Computed values

crystal & space group & system & theory & remark & result \\
\hline
Hf2Zr2VSe10 & C2/m & sheet, 1 layer & rVV10 & - & cleavage energy 0.4 J/m2 \\
Bi2Pb2S7 & Imma & - & hybrid DFT (HSE06) & doubtful & density of states within about 0.4 eV of the Fermi level 0.194 states/eV per atom \\
CuAlF5 & Immm & - & DFT (r2SCAN) & - & calculated band gap 1.4 eV \\
Hf2ZrTiN2 & Amm2 & - & DFT (r2SCAN) & - & lattice constant a 3.210 Å; lattice constant b 7.535 Å; lattice constant c 7.338 Å \\
PuFeAl & C2/m & - & DFT (r2SCAN) & - & mean Bader basin volume (Pu) 22.0 Å³; mean Bader basin volume (Fe) 18.1 Å³; mean Bader basin volume (Al) 15.2 Å³ \\
CeSF & P4/nmm & at 600 K & DFT (r2SCAN) & - & cubic forces at classical thermal displacements percent of harmonic 21; four phonon percent of heat carrying phonons scattering 10; tunnelling percent of conductivity 10 \\
lapieite (NiCuSbS3) & - & Ni on the Sb site, growth conditions giving the lowest defect formation energy & r2SCAN with HSE06 band edges & further charges may be stable & formation energy with Fermi level at valence band top (charge +1) 1.71 eV; formation energy with Fermi level at valence band top (charge 0) 0.97 eV; formation energy with Fermi level at valence band top (charge -1) 1.65 eV; formation energy with Fermi level at valence band top (charge -2) 3.76 eV \\
RhMnLaSi2 & I-4m2 & - & DFT (r2SCAN) & - & quadrupole coupling size (Mn) 5.99 MHz; highest NQR line (Mn) 1.72 MHz; field gradient Vzz (Rh) -0.91 ×10²¹ V/m²; field gradient's asymmetry (Rh) 0.33; field gradient Vzz (Si) -2.48 ×10²¹ V/m²; field gradient's asymmetry (Si) 0.99 \\
Au2RbF7 & C2/c & - & DFT (r2SCAN) & - & energy above hull 2 meV/atom; cohesive energy 3.01 eV/atom; density 5.82 g/cm³; formation energy with spin-orbit coupling -1.654 eV/atom \\
PbVBr4 & C2/m & - & r2SCAN+U+rVV10 & - & electron mass within layers 0.96 m_e; electron density of states mass 2.0 m_e; effective density of conduction states at 300 K 6.8e+19 per cm³; distance to the next conduction band of its spin 0.49 eV; distance to the conduction bottom of the other spin 0.05 eV; hole mass 3.6 m_e \\
Ca6ZrSe8 & Fm-3m & (210) surface, ending in Se over Ca4Se2 and, on the other side, ending in Se over Ca2ZrSe2 & r2SCAN+rVV10 & - & mean surface energy 0.79 J/m²; filled surface states above valence top 0.55 eV; mean tensile surface stress averaged over directions 0.3 N/m \\
NiW0.625Mo0.375O4 & P2/c & random mixed crystal & hybrid DFT (HSE06) & - & calculated band gap 3.6 eV \\
NaAgRuF6 & P-31c & - & DFT (r2SCAN) & - & energy above hull 16 meV/atom; cohesive energy 3.81 eV/atom; density 4.38 g/cm³ \\
AgCrTi2 & P4/mmm & - & DFT (r2SCAN) & - & shear modulus 48.5 GPa; Young's modulus 127 GPa; Poisson ratio 0.31; density 6.60 g/cm³; hydrostatic bulk modulus 108 GPa; universal anisotropy index 2.0 \\
IrZr2Hf & I-42m & - & DFT (r2SCAN) & - & formation energy -0.6 eV/atom \\
AlPSe & C2/m & calculated at 300 K & r2SCAN+rVV10 & - & median free path (heat carriers) 47 nm; median speed (heat carriers) 2.6 km/s; median lifetime (heat carriers) 17 ps \\